DFT results

AgICl<sub>2</sub> in C2/m by r²SCAN+rVV10 shifted to the HSE06 gap -> calculated onset energy in excess of the band gap E<sub>g</sub> 0.47 eV, optical absorption edge at 10 μm⁻¹ (direct transitions only) 2.94 eV, α<sub>dir</sub>(589 nm) 0.85 per μm, η<sub>max</sub> of an ideal 0.5 μm thick solar cell (direct transitions only) 19.4 %
Cs<sub>2</sub>LaBiSe<sub>4</sub> in P2/m by r²SCAN+rVV10 shifted to the HSE06 gap -> calculated onset energy in excess of the band gap E<sub>g</sub> 0.40 eV, optical absorption edge at 10 μm⁻¹ (direct transitions only) 3.03 eV, α<sub>dir</sub>(589 nm) 0.00 per μm, η<sub>max</sub> of an ideal 0.5 μm thick solar cell (direct transitions only) 7.7 %
Na<sub>2</sub>Cu(CO<sub>3</sub>)(PO<sub>4</sub>) in P2<sub>1</sub>/m by r²SCAN shifted to the HSE06 gap -> calculated onset energy in excess of the band gap E<sub>g</sub> 0.03 eV, optical absorption edge at 10 μm⁻¹ (direct transitions only) 2.43 eV, α<sub>dir</sub>(589 nm) 0.00 per μm, η<sub>max</sub> of an ideal 0.5 μm thick solar cell (direct transitions only) 15.8 %
CaNi<sub>2</sub>O<sub>4</sub> in C2/m by r²SCAN+U shifted to the HSE06 gap -> calculated onset energy in excess of the band gap E<sub>g</sub> 0.31 eV, optical absorption edge at 10 μm⁻¹ (direct transitions only) 2.51 eV, α<sub>dir</sub>(589 nm) 2.0 per μm, η<sub>max</sub> of an ideal 0.5 μm thick solar cell (direct transitions only) 19.0 %
Ba<sub>2</sub>Ti<sub>3</sub>Ru<sub>4</sub>O<sub>18</sub> in P2<sub>1</sub>/c by r²SCAN shifted to the HSE06 gap -> calculated onset energy in excess of the band gap E<sub>g</sub> 0.08 eV, optical absorption edge at 10 μm⁻¹ (direct transitions only) 2.44 eV, α<sub>dir</sub>(589 nm) 2.4 per μm, η<sub>max</sub> of an ideal 0.5 μm thick solar cell (direct transitions only) 23.9 %
CsMnPuS3 in Cmcm by r²SCAN+rVV10 shifted to the HSE06 gap -> calculated onset energy in excess of the band gap E<sub>g</sub> 0.64 eV, optical absorption edge at 10 μm⁻¹ (direct transitions only) 2.76 eV, α<sub>dir</sub>(589 nm) 0.00 per μm, η<sub>max</sub> of an ideal 0.5 μm thick solar cell (direct transitions only) 10.1 %
MnPaCl<sub>6</sub> in P-31m by r²SCAN+U+rVV10 shifted to the HSE06 gap -> calculated onset energy in excess of the band gap E<sub>g</sub> 0.11 eV, optical absorption edge at 10 μm⁻¹ (direct transitions only) 5.58 eV, α<sub>dir</sub>(589 nm) 0.00 per μm, η<sub>max</sub> of an ideal 0.5 μm thick solar cell (direct transitions only) 7.8 %
Tl<sub>4</sub>HoEr<sub>3</sub>S<sub>8</sub> in R-3m by r²SCAN+rVV10 shifted to the HSE06 gap (remark: 4f levels left out) -> calculated onset energy in excess of the band gap E<sub>g</sub> 1.41 eV, optical absorption edge at 10 μm⁻¹ (direct transitions only) 3.73 eV, α<sub>dir</sub>(589 nm) 0.00 per μm, η<sub>max</sub> of an ideal 0.5 μm thick solar cell (direct transitions only) 1.1 %
LaBiS3 in P21/c by r²SCAN shifted to the HSE06 gap + spin-orbit coupling -> calculated onset energy in excess of the band gap E<sub>g</sub> 0.05 eV, optical absorption edge at 10 μm⁻¹ (direct transitions only) 2.20 eV, α<sub>dir</sub>(589 nm) 4.0 per μm, η<sub>max</sub> of an ideal 0.5 μm thick solar cell (direct transitions only) 21.9 %
Cs5CuO2Se in P4/mmm by r²SCAN+rVV10 shifted to the HSE06 gap -> calculated onset energy in excess of the band gap E<sub>g</sub> 0.58 eV, optical absorption edge at 10 μm⁻¹ (direct transitions only) 3.80 eV, α<sub>dir</sub>(589 nm) 0.00 per μm, η<sub>max</sub> of an ideal 0.5 μm thick solar cell (direct transitions only) 3.8 %
CsScNpS<sub>5</sub> in Cmcm by r²SCAN+rVV10 shifted to the HSE06 gap -> calculated onset energy in excess of the band gap E<sub>g</sub> 0.36 eV, optical absorption edge at 10 μm⁻¹ (direct transitions only) 2.87 eV, α<sub>dir</sub>(589 nm) 1.3 per μm, η<sub>max</sub> of an ideal 0.5 μm thick solar cell (direct transitions only) 17.9 %
Rb<sub>2</sub>TiIBr<sub>5</sub> in I4mm by r²SCAN+rVV10 shifted to the HSE06 gap -> calculated onset energy in excess of the band gap E<sub>g</sub> 0.04 eV, optical absorption edge at 10 μm⁻¹ (direct transitions only) 2.50 eV, α<sub>dir</sub>(589 nm) 0.00 per μm, η<sub>max</sub> of an ideal 0.5 μm thick solar cell (direct transitions only) 18.5 %
FeCr<sub>2</sub>Ti<sub>3</sub>(PO<sub>4</sub>)<sub>6</sub> in P1 by r²SCAN+U shifted to the HSE06 gap -> calculated onset energy in excess of the band gap E<sub>g</sub> 0.01 eV, optical absorption edge at 10 μm⁻¹ (direct transitions only) 3.91 eV, α<sub>dir</sub>(589 nm) 0.36 per μm, η<sub>max</sub> of an ideal 0.5 μm thick solar cell (direct transitions only) 23.9 %
TlI<sub>3</sub> (thallium triiodide) in Pnma by r²SCAN+rVV10 shifted to the HSE06 gap -> calculated onset energy in excess of the band gap E<sub>g</sub> 0.12 eV, optical absorption edge at 10 μm⁻¹ (direct transitions only) 2.58 eV, α<sub>dir</sub>(589 nm) 0.00 per μm, η<sub>max</sub> of an ideal 0.5 μm thick solar cell (direct transitions only) 15.2 %
ThCu<sub>2</sub>P<sub>2</sub> in P-3m1 by r²SCAN shifted to the HSE06 gap -> calculated onset energy in excess of the band gap E<sub>g</sub> 0.62 eV, optical absorption edge at 10 μm⁻¹ (direct transitions only) 1.32 eV, α<sub>dir</sub>(589 nm) 50 per μm, η<sub>max</sub> of an ideal 0.5 μm thick solar cell (direct transitions only) 5.9 %
RbSc<sub>2</sub>InS<sub>4</sub> in P-6m2 by r²SCAN shifted to the HSE06 gap -> calculated onset energy in excess of the band gap E<sub>g</sub> 1.07 eV, optical absorption edge at 10 μm⁻¹ (direct transitions only) 3.01 eV, α<sub>dir</sub>(589 nm) 0.00 per μm, η<sub>max</sub> of an ideal 0.5 μm thick solar cell (direct transitions only) 3.6 %
CsK<sub>2</sub>Cu<sub>3</sub>P<sub>2</sub> in R-3m by r²SCAN+rVV10 shifted to the HSE06 gap -> calculated onset energy in excess of the band gap E<sub>g</sub> 0.07 eV, optical absorption edge at 10 μm⁻¹ (direct transitions only) 2.51 eV, α<sub>dir</sub>(589 nm) 2.3 per μm, η<sub>max</sub> of an ideal 0.5 μm thick solar cell (direct transitions only) 21.4 %
Tl<sub>5</sub>Se<sub>2</sub>Br in I4/mcm by r²SCAN+rVV10 shifted to the HSE06 gap -> calculated onset energy in excess of the band gap E<sub>g</sub> 0.57 eV, optical absorption edge at 10 μm⁻¹ (direct transitions only) 1.85 eV, α<sub>dir</sub>(589 nm) 17 per μm, η<sub>max</sub> of an ideal 0.5 μm thick solar cell (direct transitions only) 9.9 %
MgV<sub>2</sub>O<sub>2</sub>(PO<sub>4</sub>)<sub>2</sub> in P1 by r²SCAN+U shifted to the HSE06 gap -> calculated onset energy in excess of the band gap E<sub>g</sub> 0.14 eV, optical absorption edge at 10 μm⁻¹ (direct transitions only) 4.45 eV, α<sub>dir</sub>(589 nm) 0.00 per μm, η<sub>max</sub> of an ideal 0.5 μm thick solar cell (direct transitions only) 8.9 %
Sc2Ag2CeS6 in C2/m by r²SCAN shifted to the HSE06 gap -> calculated onset energy in excess of the band gap E<sub>g</sub> 0.25 eV, optical absorption edge at 10 μm⁻¹ (direct transitions only) 2.47 eV, α<sub>dir</sub>(589 nm) 1.7 per μm, η<sub>max</sub> of an ideal 0.5 μm thick solar cell (direct transitions only) 19.6 %
Ba<sub>8</sub>P<sub>5</sub>I in I-4 by r²SCAN+rVV10 shifted to the HSE06 gap -> calculated onset energy in excess of the band gap E<sub>g</sub> 0.08 eV, optical absorption edge at 10 μm⁻¹ (direct transitions only) 2.27 eV, α<sub>dir</sub>(589 nm) 5.1 per μm, η<sub>max</sub> of an ideal 0.5 μm thick solar cell (direct transitions only) 25.3 %
ZnIn2Se3S in P1 by r²SCAN+rVV10 shifted to the HSE06 gap -> calculated onset energy in excess of the band gap E<sub>g</sub> 0.05 eV, optical absorption edge at 10 μm⁻¹ (direct transitions only) 3.16 eV, α<sub>dir</sub>(589 nm) 0.98 per μm, η<sub>max</sub> of an ideal 0.5 μm thick solar cell (direct transitions only) 19.7 %
Ba5Zr2N6 in P-1 by r²SCAN shifted to the HSE06 gap -> calculated onset energy in excess of the band gap E<sub>g</sub> 0.29 eV, optical absorption edge at 10 μm⁻¹ (direct transitions only) 3.09 eV, α<sub>dir</sub>(589 nm) 0.00 per μm, η<sub>max</sub> of an ideal 0.5 μm thick solar cell (direct transitions only) 8.7 %
Na<sub>6</sub>Po<sub>2</sub>O in P-3m1 by r²SCAN shifted to the HSE06 gap + spin-orbit coupling -> calculated onset energy in excess of the band gap E<sub>g</sub> 0.13 eV, optical absorption edge at 10 μm⁻¹ (direct transitions only) 2.52 eV, α<sub>dir</sub>(589 nm) 7.1 per μm, η<sub>max</sub> of an ideal 0.5 μm thick solar cell (direct transitions only) 27.9 %
ordered K<sub>1.5</sub>Na<sub>0.5</sub>AgSb in Pm by r²SCAN+rVV10 shifted to the HSE06 gap -> calculated onset energy in excess of the band gap E<sub>g</sub> 0.43 eV, optical absorption edge at 10 μm⁻¹ (direct transitions only) 2.14 eV, α<sub>dir</sub>(589 nm) 7.7 per μm, η<sub>max</sub> of an ideal 0.5 μm thick solar cell (direct transitions only) 18.4 %
ordered Cd<sub>0.5</sub>Zn<sub>0.5</sub>Te<sub>0.5</sub>Se<sub>0.5</sub> in P3m1 by r²SCAN+rVV10 shifted to the HSE06 gap -> calculated onset energy in excess of the band gap E<sub>g</sub> 0.05 eV, optical absorption edge at 10 μm⁻¹ (direct transitions only) 3.20 eV, α<sub>dir</sub>(589 nm) 3.1 per μm, η<sub>max</sub> of an ideal 0.5 μm thick solar cell (direct transitions only) 21.0 %
SrLaVO<sub>4</sub> in Cc by r²SCAN+U shifted to the HSE06 gap -> calculated onset energy in excess of the band gap E<sub>g</sub> 0.09 eV, optical absorption edge at 10 μm⁻¹ (direct transitions only) 2.76 eV, α<sub>dir</sub>(589 nm) 0.00 per μm, η<sub>max</sub> of an ideal 0.5 μm thick solar cell (direct transitions only) 7.0 %
Bi<sub>3</sub>B<sub>7</sub>O<sub>12</sub> in P-1 by r²SCAN shifted to the HSE06 gap + spin-orbit coupling -> calculated onset energy in excess of the band gap E<sub>g</sub> 0.03 eV, optical absorption edge at 10 μm⁻¹ (direct transitions only) 1.62 eV, η<sub>max</sub> of an ideal 0.5 μm thick solar cell (direct transitions only) 22.8 %
CsMnRu2O8 in P-1 by r²SCAN shifted to the HSE06 gap -> calculated onset energy in excess of the band gap E<sub>g</sub> 0.13 eV, optical absorption edge at 10 μm⁻¹ (direct transitions only) 2.05 eV, η<sub>max</sub> of an ideal 0.5 μm thick solar cell (direct transitions only) 22.3 %
Sr<sub>2</sub>EuSbBr<sub>3</sub> in P4/mmm by r²SCAN+rVV10 shifted to the HSE06 gap -> calculated onset energy in excess of the band gap E<sub>g</sub> 0.02 eV, optical absorption edge at 10 μm⁻¹ (direct transitions only) 3.12 eV, α<sub>dir</sub>(589 nm) 8.2 per μm, η<sub>max</sub> of an ideal 0.5 μm thick solar cell (direct transitions only) 25.8 %
La<sub>3</sub>GdN<sub>4</sub> in P1 by r²SCAN shifted to the HSE06 gap -> calculated onset energy in excess of the band gap E<sub>g</sub> 0.07 eV, optical absorption edge at 10 μm⁻¹ (direct transitions only) 2.02 eV, α<sub>dir</sub>(589 nm) 12 per μm, η<sub>max</sub> of an ideal 0.5 μm thick solar cell (direct transitions only) 28.0 %
SrFeTeO6 in C2 by r²SCAN+U shifted to the HSE06 gap -> calculated onset energy in excess of the band gap E<sub>g</sub> 0.10 eV, optical absorption edge at 10 μm⁻¹ (direct transitions only) 1.90 eV, η<sub>max</sub> of an ideal 0.5 μm thick solar cell (direct transitions only) 20.7 %